AlInSe2 (Pmmm), 3 + 3 superlattice by MACE-MPA-0 (machine-learned potential) => volume 24.2 Å³/atom
Sr2TiSiO6 (P212121) by r2SCAN => density 4.21 g/cm³, energy above competing phases 64 meV/atom, cohesive energy 6.30 eV/atom
Na₃PO₄ (trisodium phosphate) (No. 218) by r2SCAN, of the electrons alone, at long wavelengths => birefringence 0.000, refractive index 1.504 [measured: Na3PO4 (P-421c): refractive index = 1.493 (at 589 nm, least principal value)]
NiGe on AlGaAs2(110) by r2SCAN => interface energy 1.19 J/m²
Sc3In2Al2N7 (R-3m) by r2SCAN => lowest optical phonon at the zone centre (negative if imaginary) 76.07 cm⁻¹
CoNi5Si6 (Pmm2), neutral Si vacancy (site 4 of 6), 48-atom cell by PBEsol => density of states within about 0.4 eV of the Fermi level 0.306 states/eV per atom, spin polarisation near the Fermi level -7.78 %, net spin moment of the cell 1.17 μB, largest spin moment on one atom 0.603 μB
lithiowodginite (LiTa₃O₈), (221̄) surface, O-terminated, with O, 2 O, O, O and LiTa₃ beneath, from the bulk band edges by HSE06 => surface electron affinity 3.81 eV
Na₃Er₂SbTe₆ (No. 12) by HSE06 (remark: 4f levels left out) => calculated band gap 2.32 eV
LiRuPdIn (F-43m) by HSE06 => lowest optical phonon at the zone centre (negative if imaginary) 159.9 cm⁻¹
CuGaTe₂ (copper gallium telluride) (No. 156) by r2SCAN+rVV10 => shear modulus 20.9 GPa, Young's modulus 55.6 GPa, Poisson ratio 0.33, density 5.95 g/cm³, hydrostatic bulk modulus 54.3 GPa, universal anisotropy index 0.71 [measured: CuGaTe2 (chalcopyrite, I-42d): Young's modulus = 60.4 GPa (ultrasound), density = 5.99 g/cm³, bulk modulus = 44 GPa]
KLiO (F-43m) by HSE06+BSE => binding energy of the lowest direct exciton 0.834 eV, energy of the lowest bright exciton 3.220 eV, refractive index at 589 nm with excitons 2.035
Ag2F3 (C2/c) by r2SCAN => shear modulus 12.2 GPa, Young's modulus 34.0 GPa, Poisson ratio 0.39, density 6.20 g/cm³, hydrostatic bulk modulus 40.5 GPa, universal anisotropy index 2.3
Lu₆Al₂O (No. 225) by PBEsol => volume 21.4 Å³/atom
Li₃BiI₆ (No. 5) by r2SCAN+rVV10 shifted to the HSE06 gap => refractive index at long wavelengths 2.32, electronic permittivity 5.40, refractive index at 589 nm 2.50, birefringence at long wavelengths 0.045, birefringence at 589 nm 0.063, Abbe number 9.2
Sr₂NiPdAs₄ (No. 38) by r2SCAN => nearest neighbours (Ni–As) 2.37 Å, nearest neighbours (Pd–As) 2.51 Å, nearest neighbours (Sr–As) 3.22 Å
Sc3RuAl3Ge2 (P-62m) by r2SCAN => field gradient Vzz (Ge) -4.46 ×10²¹ V/m², field gradient's asymmetry (Ge) 0.00, quadrupole coupling size (Ge) 21.1 MHz, highest NQR line (Ge) 3.52 MHz